Computed values

DFT (PBE) run on trigonal InAlP2 (P3m1) finished: unit cell volume = 93.97 Å³, number of formula units Z = 1
DFT (PBEsol) run on trigonal PdNi2 (P-3m1) finished: unit cell volume (Z = 1) = 35.99 Å³
r2SCAN+rVV10 run on BiNbO5 (P2) finished: unit cell volume (Z = 10) = 1020 Å³
DFT (PBEsol) run on tetragonal La2Co2AlSi (P4mm) finished: unit cell volume = 118.7 Å³, number of atoms in the cell = 6, volume per atom = 19.78 Å³